DFT results

* orthorhombic NbTa2P3 (Pmc21, #26): PBE cell volume 195.3 Å³, number of atoms in the cell 12